DFT results

tetragonal PdS (110)/cubic C (111) interface by r2SCAN+rVV10 -> shortest distance across 1.82 Å
Zn<sub>2</sub>Sn (space group Cmcm) by r²SCAN -> permittivity at 633 nm (ε1) -39, permittivity at 633 nm (ε2) 32
K<sub>2</sub>MnHf<sub>2</sub>Se<sub>6</sub> (space group C2/m) by r2SCAN+rVV10 shifted to the HSE06 gap -> refractive index at long wavelengths 2.52, electronic permittivity 6.35, refractive index at 589 nm 2.87, birefringence at long wavelengths 0.316, birefringence at 589 nm 0.621, onset of direct absorption at 1 per μm 2.24 eV
4H-zinc selenide by r²SCAN -> elastic constant (C11) 108 GPa, elastic constant (C12) 49.3 GPa, elastic constant (C13) 37.2 GPa, elastic constant (C33) 124 GPa, elastic constant (C44) 25.4 GPa
Cu2ZnIn2S5 (space group Cm), electrons by r2SCAN + spin-orbit coupling (remark: The undoped crystal's own electrons and holes change the coefficient by 10 μV/K or more up to 10¹⁸ per cm³ at 600 K and up to 10¹⁹ at 900 K, and the second set's often at heavier doping and lower temperature too. Those values hang on the gap, and on giving electrons and holes the same relaxation time. r2SCAN usually makes a gap too narrow. HSE06 gives these bands a gap of 1.17 eV) -> highest power factor over relaxation time (300 K) 1.3 ×10¹⁰ W/(m K² s), highest power factor over relaxation time (600 K) 3.5 ×10¹⁰ W/(m K² s), highest power factor over relaxation time (900 K) 6.4 ×10¹⁰ W/(m K² s)
Hf<sub>2</sub>Pt<sub>2</sub>AlSb (space group I-42d) by r²SCAN -> bulk modulus 151 GPa
samarium oxyfluoride (SmOF) (space group R-3m), electron transport by r2SCAN + spin-orbit coupling -> highest power factor over relaxation time (300 K) 18 ×10¹⁰ W/(m K² s), highest power factor over relaxation time (600 K) 33 ×10¹⁰ W/(m K² s), highest power factor over relaxation time (900 K) 45 ×10¹⁰ W/(m K² s)
TiMnNiAl (space group F-43m) by r²SCAN -> mean on site force constant (Ti) 197 N/m, mean on site force constant (Mn) 206 N/m, mean on site force constant (Ni) 167 N/m, mean on site force constant (Al) 170 N/m
BaLaMnSnO<sub>6</sub> (space group Cm) by r2SCAN+U -> other spins edge below the valence band top 1.21 eV, other spins edge above the conduction band bottom 1.78 eV
ScIn<sub>3</sub>S<sub>6</sub> (space group P2<sub>1</sub>/m), at T = 300 K by r²SCAN -> cubic forces at classical thermal displacements percent of harmonic 19, four phonon percent of heat carrying phonons scattering 9, tunnelling percent of conductivity 27
CuZn(110) on TaSi2(11−21) (C40 structure) by r2SCAN+rVV10 -> work of separation 2.80 J/m², work of adhesion (at most twice the metal's surface energy) 2.80 J/m², contact angle 43 degrees, spacing 1.82 Å
B2 TiOs by r²SCAN -> energy of formation -0.82 eV/atom
amorphous Co<sub>7</sub>TaP<sub>2</sub> by r²SCAN (remark: a learned potential made the glass) -> density 9.473 g/cm³, mean coordination 11.935, mean bond length 2.524 Å, formation energy -0.166 eV/atom
Li5Ni4AlO10 (space group P1) by r2SCAN+U -> electron density of states mass 5.2 m_e, effective density of conduction states at 300 K 3e+20 per cm³, distance to the next conduction band of its spin 0.09 eV, hole mass 2.7 m_e, hole density of states mass 3.6 m_e, effective density of valence states at 300 K 1.7e+20 per cm³
C<sub>6</sub>H<sub>8</sub>CaN<sub>2</sub>O<sub>8</sub>S<sub>2</sub> (space group P-1) by r2SCAN+rVV10 -> field gradient Vzz (Ca) 1.70 ×10²¹ V/m², field gradient's asymmetry (Ca) 0.42, quadrupole coupling size (Ca) 1.68 MHz, highest NQR line (Ca) 0.354 MHz
K<sub>2</sub>Pb(SeO<sub>4</sub>)<sub>2</sub> (space group R-3m) by HSE -> computed band gap 5.34 eV
Ba<sub>2</sub>SrZr<sub>2</sub>O<sub>7</sub> (space group I4/mmm) by r²SCAN -> mean Bader charge (Ba) 1.54 e, mean Bader charge (Sr) 1.65 e, mean Bader charge (Zr) 2.63 e, mean Bader charge (O) -1.43 e
Cu2MgSnSe4 (space group I-42m), at 300 K by r²SCAN -> median free path (heat carriers) 170 nm, median speed (heat carriers) 2.1 km/s, median lifetime (heat carriers) 77 ps
copper gallium sulfide (CuGaS<sub>2</sub>) (space group Pmn2<sub>1</sub>) by HSE06 + spin-orbit coupling -> undoped Seebeck coefficient (600 K) -308 μV/K, undoped Seebeck coefficient (900 K) -199 μV/K
CaHfO3 (space group Cmcm) by HSE -> computed band gap 4.70 eV
aluminum phosphite (Al<sub>2</sub>(HPO<sub>3</sub>)<sub>3</sub>) (space group P6<sub>3</sub>/m) by r²SCAN -> electronic permittivity 2.48, ionic permittivity 2.57, refractive index 1.57, birefringence 0.014, reflectance below the gap 0.050, electronic polarisability 15.1 Å³ per formula unit
Al<sub>2</sub>B<sub>3</sub>P<sub>4</sub>As (space group R3m) by r²SCAN -> hole mass (harmonic mean over directions) 0.396 m_e
perovskite gadolinium manganite by HSE06+D3 -> Debye temperature 492 K; vs measured: Debye temperature = 474 K (calorimetric, approximate, from low-temperature specific heat)
Cu<sub>2</sub>ZnSiSe<sub>2</sub>S<sub>2</sub> (space group C2) by an optimally tuned hybrid (PBE-based) -> tuned share of exact exchange at short range 26.6 %, spread of the Wannier function that it's tuned on 0.78 Å²
CuInCr4Se8 (space group F-43m), at 300 K by r²SCAN -> frequency below which heat is carried in 100 nm grains (50%) 55 cm-1, frequency below which heat is carried in 100 nm grains (90%) 124 cm-1
cotunnite hafnium oxide, substitutional Eu on the Hf site by r2SCAN with HSE06 band edges -> transition level above valence band (0/-1) 0.94 eV, transition level below conduction band (0/-1) 4.04 eV, transition level above valence band (-1/-2) 3.89 eV, transition level below conduction band (-1/-2) 1.09 eV
Ba<sub>4</sub>As<sub>2</sub>Te (space group I-42d), light: 638, lifetime: 1, gap: HSE06, bands: semilocal by AMSET (on r2SCAN's bands) -> mobility of electrons in the cell 21.7 cm²/(V s), mobility of holes in the cell 22.8 cm²/(V s)
Sr<sub>2</sub>RhN<sub>2</sub> (space group I4/mmm) by r²SCAN -> net moment 0.21 μB/atom
Cs2SrSnCl6 (space group Fm-3m) by r2SCAN+rVV10 shifted to the HSE06 gap -> refractive index at long wavelengths 1.75, electronic permittivity 3.08, refractive index at 589 nm 1.80, Abbe number 24, onset of direct absorption at 1 per μm 4.40 eV, computed onset above band gap 0.00 eV
Li<sub>2</sub>AgZnF<sub>8</sub> (space group Cmmm) by r²SCAN -> net moment 0.12 μB/atom
Ca<sub>2</sub>OClF (space group C2/m) by HSE -> computed band gap 5.37 eV
Na<sub>3</sub>Sc<sub>3</sub>ZrSe<sub>8</sub> (space group R-3m) by HSE -> computed band gap 1.84 eV